Calculated properties

BeB2C2 (Pm)
functional: derived from diffusion Monte Carlo on cohesion (with LDA's fixed nodes) and from the RPA on formation and cohesion (on r2SCAN's orbitals)
shortfall of the RPA's cohesive energy: 0.37 eV per atom